With r2SCAN+rVV10 with HSE06 band edges, we obtain for Sc-site Co in CuScSb2S5 in #36 (Δμ at the growth limit of lowest defect ΔH_f) a formation energy with Fermi level at valence band top (charge +1) of 0.83 eV, a formation energy with Fermi level at valence band top (charge 0) of 1.11 eV, a formation energy with Fermi level at valence band top (charge -1) of 1.77 eV and a formation energy with Fermi level at valence band top (charge -2) of 3.30 eV.

Calculations on Te-site Sb in TiGeTe6 in #12 (Wyckoff 4i, x = 0.09, y = 0, z = 0.12, growth conditions giving the defect its lowest formation energy) with r2SCAN+rVV10 with HSE06 band edges (remark: further charges may be stable) yield a formation energy with Fermi level at valence band top (charge +1) of 0.33 eV and a formation energy with Fermi level at valence band top (charge -1) of 0.73 eV.

With r2SCAN with HSE06 band edges, we obtain for Sn on the Ca site in Ca2SnO4 in #55 (Δμ at the growth limit of lowest defect ΔH_f) (remark: further charges may be stable) a formation energy with Fermi level at valence band top (charge +2) of -4.87 eV, a formation energy with Fermi level at valence band top (charge +1) of -1.47 eV and a formation energy with Fermi level at valence band top (charge 0) of 1.60 eV.

With r2SCAN+rVV10 with HSE06 band edges, we obtain for In vacancy in Sc3In3ZrSe8 in R-3m (in the growth that favours it most) (remark: Its formation energy is below zero at every Fermi level, so either the crystal takes up this defect in bulk, or a competing phase that would limit it isn't listed) a formation energy with Fermi level at valence band top (charge 0) of -0.13 eV and a formation energy with Fermi level at valence band top (charge -1) of -0.12 eV.